Calculated properties

With PBEsol, harmonic, at constant volume, we obtain for cubic Ru₂ZrIn in Fm3̄m a harmonic lattice specific heat at 298 K computed with the PBEsol functional of 94.8 J/(mol K).